1. CaMg₅N₄ (No. 5): DFT-PBEsol cell volume V (Z = 2) 257.9 Å³
2. Mn₃FeCo₄ (No. 166): DFT-r2SCAN volume of the unit cell (hexagonal axes) 275.0 Å³, number of atoms in the cell 24, volume per atom 11.46 Å³
3. YAsO (No. 44): DFT (LDA) volume of the conventional unit cell (Z = 4) 208.8 Å³
4. Os₃O₆Br₅Cl (No. 42): rev-vdW-DF2 cell volume (Z = 4) 1237 Å³
5. ordered SnS₀.₅Se₁.₅ (No. 12): PBE+D3(BJ) unit cell volume (24 atoms) 596.3 Å³, volume per atom 24.85 Å³
6. Cu3Se2 (P-421m): DFT-r2SCAN volume of the unit cell (Z = 2) 173.4 Å³
7. orthorhombic CuFe₂S₃: RPBE cell volume V 456.5 Å³, number of formula units Z 4, volume per atom 19.02 Å³
8. Y₂ZrTaAs₂ (No. 71): DFT-r2SCAN unit cell volume 255.5 Å³, number of formula units Z 2
9. CaCd₂ (No. 139): LAK unit cell volume 165.2 Å³, number of formula units Z 2, volume per atom 27.54 Å³
10. AgAsF4 (P4/mmm): DFT-HSE06 volume of the unit cell 79.59 Å³, number of atoms in the cell 6
11. Zr3Mo2Al3B (P-62m): DFT-r2SCAN volume of the unit cell (Z = 1) 149.9 Å³, volume per atom 16.66 Å³
12. AcIr (Pnma): DFT-r2SCAN conventional cell volume (Z = 4) 211.1 Å³